First-principles data

HSE06 gives thorium tritelluride [Cmcm] a calculated layer band gap of 1.33 eV.
HSE06 gives AgP3Se6 [C2] a calculated layer band gap of 2.05 eV.
r2SCAN+U+rVV10 predicts that CdMn2I6 [C2/m] has a calculated layer band gap of 2.74 eV, a calculated layer least direct gap of 2.75 eV and a calculated layer band gap with spin-orbit coupling of 2.59 eV.
r2SCAN+rVV10 predicts that IrRhCl6 [C2] has a calculated layer band gap of 1.90 eV, a calculated layer least direct gap of 1.92 eV and a calculated layer band gap with spin-orbit coupling of 1.67 eV.
HSE06 gives Co(H2PO2)Cl·H2O [Pbca] a calculated layer band gap of 4.84 eV.
r2SCAN+rVV10 predicts that Ca6RhPd [C2/m] has a calculated layer band gap of 0.00 eV.
HSE06 predicts that Sn2CdO2BrCl [Cm] has a calculated layer band gap of 3.45 eV.
r2SCAN+rVV10 gives Mg2GeSe4 [I-42m] a calculated layer band gap of 2.82 eV and a calculated layer least direct gap of 3.12 eV.
HSE06 gives SbAsO3 [P2_1/c] a calculated layer band gap of 5.21 eV.
HSE06 predicts that NiBrCl [Pmn21] has a calculated layer band gap of 3.59 eV.
HSE06 gives indium(II) telluride [P-6m2] a calculated layer band gap of 2.33 eV.
HSE06 predicts that C2H3CuN4S [P2_1/c] has a calculated layer band gap of 3.45 eV.